compound & symmetry & functional & result \\
\hline
hexagonal AcHS & P63/mmc & r2SCAN meta-GGA & unit cell volume 122.0 Å³; number of atoms in the cell 6 \\
SmNiIr & Imma & r2SCAN meta-GGA & volume of the unit cell 202.2 Å³; number of formula units Z 4; volume per atom 16.85 Å³ \\
monoclinic Pd48GeP15 & Cm & r2SCAN meta-GGA & unit cell volume 1882 Å³; number of atoms in the cell 128; volume per atom 14.70 Å³ \\
KBi2Br7 & P-1 & HSEsol & volume of the conventional unit cell (Z = 2) 769.6 Å³ \\
orthorhombic HgCd3Te4 & Amm2 & r2SCAN meta-GGA & unit cell volume 592.1 Å³; number of formula units Z 2; volume per atom 37.00 Å³ \\
LiNbCoAl & F-43m & revPBE0 & conventional cell volume (Z = 4) 206.2 Å³ \\
tetragonal Pb3CdO4 & P4mm & MACE-MPA-0+D3(BJ) (machine-learned potential) & cell volume V 153.8 Å³; number of formula units Z 1; volume per atom 19.23 Å³ \\
monoclinic LuLa5Sb6 & C2/m & PET-MAD-S 1.6 (machine-learned potential) & volume of the unit cell (24 atoms) 809.6 Å³ \\